First-principles data

r2SCAN run on Li2SrCrN3 [Pbca] finished: magnetic moment = 0.00 μB/formula unit
r2SCAN run on Mg2Cd [I4/mmm] finished: magnetic moment = 0.00 μB per formula unit